DFT results

r2SCAN predicts that YAl2 (Fd-3m) has an Y 4d PDOS at E<sub>F</sub> (states/eV/Y atom) of 0.99 and an Al 3p PDOS at E<sub>F</sub> (states/eV/Al atom) of 0.32.
r2SCAN gives Ru3GaAl2 (Cmmm) a Ru 4d PDOS at E<sub>F</sub> (states/eV/Ru atom) of 1.41, a Ga 4s PDOS at E<sub>F</sub> (states/eV/Ga atom) of 0.008, a Ga 4p PDOS at E<sub>F</sub> (states/eV/Ga atom) of 0.14 and an Al 3p PDOS at E<sub>F</sub> (states/eV/Al atom) of 0.15.
r2SCAN gives V2Co3Rh3 (Pmmm) a V 3d PDOS at E<sub>F</sub> (states/eV/V atom) of 0.48, a Co 3d PDOS at E<sub>F</sub> (states/eV/Co atom) of 0.87 and a Rh 4d PDOS at E<sub>F</sub> (states/eV/Rh atom) of 0.37.
r2SCAN gives Ti<sub>5</sub>GaSi<sub>2</sub> (I4/mcm) a Ti 3d PDOS at E<sub>F</sub> (states/eV/Ti atom) of 0.92, a Ga 4s PDOS at E<sub>F</sub> (states/eV/Ga atom) of 0.013, a Ga 4p PDOS at E<sub>F</sub> (states/eV/Ga atom) of 0.17 and a Si 3p PDOS at E<sub>F</sub> (states/eV/Si atom) of 0.068.
r2SCAN predicts that MnPd<sub>6</sub>Au<sub>2</sub> (P-1) has a Mn 3d PDOS at E<sub>F</sub> (states/eV/Mn atom) of 0.067, a Pd 4d PDOS at E<sub>F</sub> (states/eV/Pd atom) of 0.74 and an Au 5d PDOS at E<sub>F</sub> (states/eV/Au atom) of 0.19.
r2SCAN+rVV10 predicts that CoTa<sub>2</sub>Se<sub>5</sub> (Cmcm) has a Co 3d PDOS at E<sub>F</sub> (states/eV/Co atom) of 0.77, a Ta 5d PDOS at E<sub>F</sub> (states/eV/Ta atom) of 0.20 and a Se 4p PDOS at E<sub>F</sub> (states/eV/Se atom) of 0.13.
r2SCAN gives Mg8RhIn5 (I-4) a Rh 4d PDOS at E<sub>F</sub> (states/eV/Rh atom) of 0.23, an In 5s PDOS at E<sub>F</sub> (states/eV/In atom) of 0.090 and an In 5p PDOS at E<sub>F</sub> (states/eV/In atom) of 0.52.
r2SCAN gives CaYIr<sub>4</sub>Ge<sub>4</sub> (P4/mmm) a Ca 3d PDOS at E<sub>F</sub> (states/eV/Ca atom) of 0.26, an Y 4d PDOS at E<sub>F</sub> (states/eV/Y atom) of 0.67, an Ir 5d PDOS at E<sub>F</sub> (states/eV/Ir atom) of 0.28, a Ge 4s PDOS at E<sub>F</sub> (states/eV/Ge atom) of 0.026 and a Ge 4p PDOS at E<sub>F</sub> (states/eV/Ge atom) of 0.16.
r2SCAN gives ZnF<sub>3</sub> (Pm-3m) a Zn 3d PDOS at E<sub>F</sub> (states/eV/Zn atom) of 0.39 and a F 2p PDOS at E<sub>F</sub> (states/eV/F atom) of 0.36.
r2SCAN predicts that Co<sub>2</sub>P (Pm) has a Co 3d PDOS at E<sub>F</sub> (states/eV/Co atom) of 0.21 and a P 3p PDOS at E<sub>F</sub> (states/eV/P atom) of 0.042.
r2SCAN predicts that NiCuAuZn (Pmmm) has a Ni 3d PDOS at E<sub>F</sub> (states/eV/Ni atom) of 0.36, a Cu 3d PDOS at E<sub>F</sub> (states/eV/Cu atom) of 0.078, an Au 5d PDOS at E<sub>F</sub> (states/eV/Au atom) of 0.046 and a Zn 3d PDOS at E<sub>F</sub> (states/eV/Zn atom) of 0.006.
r2SCAN predicts that NaMgZnF<sub>6</sub> (P4<sub>2</sub>nm) has a Zn 3d PDOS at E<sub>F</sub> (states/eV/Zn atom) of 1.69 and a F 2p PDOS at E<sub>F</sub> (states/eV/F atom) of 0.86.